Computed values

Calculations on tetragonal GaN4NaSi2 in I-4, #82 with HSE yield a volume of the conventional unit cell (Z = 2) of 169.0 Å³.

With PBE+U, we obtain for monoclinic Cs2Ni2O3 in P2_1/c, #14 a volume of the conventional unit cell of 375.6 Å³ and a number of atoms in the cell of 14.

Calculations on monoclinic P4V3W in Pm, #6 with HSE yield a volume of the conventional unit cell (Z = 1) of 106.4 Å³.

With HSE, we obtain for rhombohedral perovskite GaLaO3 a volume of the conventional unit cell (hexagonal axes) of 352.3 Å³ and a number of formula units Z of 6.